Task: estimate the r2SCAN result for AgNiSc2 (space group P4/mmm).
Answer: resistivity rise at 300 K 0.35 % per K, resistivity at 77 K 4.2 μΩ cm, resistivity of 8nm wire along best of three axes at 300 K 26 μΩ cm, current weighted mean free path at 300 K 4.6 nm, Drude lifetime at 300 K 7.6 fs and electronic thermal conductivity by Wiedemann Franz at 300 K 35 W/(m K)